First-principles data

ScAgGa (P$\bar{6}$2m) was studied in DFT (PBEsol), where its volume of the unit cell equals 160.6 Å³, its number of atoms in the cell equals 9 and its volume per atom equals 17.85 Å³.

Within DFT (r2SCAN), SrPdSe (I4$_1$md) is found to have a unit cell volume (12 atoms) of 284.6 Å³ and a volume per atom of 23.72 Å³.

K$_2$TaAlO$_6$ (Fm$\bar{3}$m) was studied in DFT (PBEsol), where its unit cell volume (Z = 4) equals 474.7 Å³ and its volume per atom equals 11.87 Å³.

TiSi$_7$C$_8$ (P3m1) was studied in GFN1-xTB (tight binding), where its unit cell volume equals 180.5 Å³ and its number of atoms in the cell equals 16.

Within BLYP, celestine (SrSO4) (Pnma) is found to have a cell volume V of 333.6 Å³, a number of atoms in the cell of 24 and a volume per atom of 13.90 Å³.

Within SevenNet-0 (machine-learned potential), CdPdO2 (Pmna) is found to have a unit cell volume (Z = 2) of 117.0 Å³ and a volume per atom of 14.62 Å³.

Within r²SCAN+rVV10, K$_2$NaAs (P6$_3$/mmc) is found to have a cell volume (Z = 2) of 253.2 Å³.

Within DFT (PBE), LuAl2B6 (Immm) is found to have a conventional cell volume (18 atoms) of 175.3 Å³.

SrGa (C2/m) was studied in DFT (r2SCAN), where its conventional cell volume equals 273.8 Å³ and its number of atoms in the cell equals 8.

Within revPBE, KNaHI (P4mm) is found to have a unit-cell volume (Z = 1) of 140.8 Å³ and a volume per atom of 35.20 Å³.

Within DFT (PBEsol), Th$_3$OsIr$_2$Sn$_3$ (P$\bar{6}$2m) is found to have a cell volume V (Z = 1) of 198.5 Å³ and a volume per atom of 22.05 Å³.

L10 PdCd was studied in DFT (r2SCAN), where its unit-cell volume (2 atoms) equals 33.80 Å³.

Ag$_4$Cd$_2$SiGeS$_8$ (Pm) was studied in DFT (r2SCAN), where its unit cell volume (16 atoms) equals 361.6 Å³.

RbYSe$_2$ (R3m) was studied in PET-OMat-S (machine-learned potential), where its cell volume V (hexagonal axes, 12 atoms) equals 376.0 Å³.

YNbPd$_2$Se$_5$ (C2/m) was studied in r²SCAN+rVV10, where its volume of the unit cell equals 774.0 Å³, its number of atoms in the cell equals 36 and its volume per atom equals 21.50 Å³.

Within r²SCAN+U, Li$_3$NiMoO$_5$ (P$\bar{1}$) is found to have a cell volume V of 181.8 Å³, a number of formula units Z of 2 and a volume per atom of 9.090 Å³.

Within HSEsol, Mg$_4$Te$_3$S (I$\bar{4}$2m) is found to have a unit cell volume (16 atoms) of 479.5 Å³.

KVTeO$_6$ (Cc) was studied in r²SCAN+U, where its volume of the unit cell equals 997.9 Å³ and its number of atoms in the cell equals 72.

YHfSi (I4/mmm) was studied in DFT (r2SCAN), where its volume of the conventional unit cell (12 atoms) equals 268.6 Å³.

Within r²SCAN+rVV10, NaTlSrI$_4$ (Imma) is found to have a cell volume (Z = 4) of 1163 Å³ and a volume per atom of 41.55 Å³.

Within DFT (r2SCAN), BaMnO$_2$ (C2/c) is found to have a unit-cell volume of 776.2 Å³ and a number of atoms in the cell of 48.

Li$_3$Fe$_4$Ir$_8$Si (Pm$\bar{3}$m) was studied in DFT (r2SCAN), where its cell volume V equals 204.2 Å³, its number of atoms in the cell equals 16 and its volume per atom equals 12.76 Å³.

Hf2Se (P63/mmc) was studied in PET-MAD-S 1.6 (machine-learned potential), where its conventional cell volume equals 125.1 Å³ and its number of atoms in the cell equals 6.

Within PBE+D3(BJ), ZrTiSe4 (P2/m) is found to have a cell volume V of 134.1 Å³ and a number of formula units Z of 1.